Simulation summary

- Hf4ZrC4 [C2/m, monoclinic]: DFT (r2SCAN) resistivity ρ at 300 K 19.2 μΩ·cm
- Zr2IrSi2 [P4/mbm, tetragonal]: DFT (r2SCAN) resistivity ρ at 300 K 78.0 μΩ·cm
- BaRhInSn [R3m, rhombohedral]: DFT (r2SCAN) resistivity ρ at 300 K 52.1 μΩ·cm
- Sc2MgIr4In [P4/mmm, tetragonal]: PBEsol + spin-orbit coupling resistivity ρ at 300 K 7.9 μΩ·cm
- Fe3Ir4 [I4/mmm, tetragonal]: DFT (PBEsol) resistivity ρ at 300 K 26.0 μΩ·cm
- CaAg5Si [P4/mmm, tetragonal], at the lattice parameters of CaPd5Si: DFT (PBEsol) resistivity ρ at 300 K 9.2 μΩ·cm